According to r2SCAN, Nd2O2(CO3) (Cmcm) has a volume of the conventional unit cell (Z = 4) of 435.2 Å³ and a volume per atom of 13.60 Å³. At the r2SCAN level, K4PtO4 (C2/m) shows a volume of the conventional unit cell of 336.8 Å³ and a number of formula units Z of 2. At the optPBE-vdW level, Ta4RhSn (I422) shows a volume of the conventional unit cell of 222.9 Å³ and a number of atoms in the cell of 12. According to r²SCAN+rVV10, Cl9Cs3Sb2 (R3m, no. 160) has a volume of the conventional unit cell (hexagonal axes, Z = 3) of 1320 Å³ and a volume per atom of 31.43 Å³. At the PET-MAD-S 1.6 (machine-learned potential) level, SbTa3 (Pm-3n, no. 223) shows a volume of the conventional unit cell of 146.2 Å³ and a number of atoms in the cell of 8. According to r2SCAN, BRh3Sb (P63/mmc, no. 194) has a volume of the conventional unit cell of 281.0 Å³, a number of formula units Z of 4 and a volume per atom of 14.05 Å³. At the SevenNet-l3i5 (machine-learned potential) level, CrMoN2 (P-3m1, no. 164) shows a volume of the conventional unit cell of 37.90 Å³, a number of atoms in the cell of 4 and a volume per atom of 9.474 Å³. According to PBEsol, Hf6InSc2 (Immm, no. 71) has a volume of the conventional unit cell (18 atoms) of 388.4 Å³. At the r2SCAN level, Al4Ga3InP8 (R3m, no. 160) shows a volume of the conventional unit cell (hexagonal axes) of 1011 Å³ and a number of formula units Z of 3. At the PBEsol level, galena (PbS) (Fm-3m, no. 225) shows a volume of the conventional unit cell (8 atoms) of 211.5 Å³. According to PBEsol, rock-salt BaTe (Fm-3m) has a volume of the conventional unit cell (Z = 4) of 335.4 Å³. According to LDA, AlAs2In2N (Imm2, no. 44) has a volume of the conventional unit cell (12 atoms) of 249.7 Å³. At the r2SCAN level, O3Rb2Sn2 (I213, no. 199) shows a volume of the conventional unit cell (Z = 4) of 650.2 Å³. At the r2SCAN level, As2CdMg2 (P3m1, no. 156) shows a volume of the conventional unit cell of 108.7 Å³ and a number of atoms in the cell of 5. According to r2SCAN, KNaO9Si4 (P-1, no. 2) has a volume of the conventional unit cell (30 atoms) of 442.8 Å³. At the HSE06 level, CSb2Y4 (Fmmm, no. 69) shows a volume of the conventional unit cell (Z = 4) of 714.3 Å³.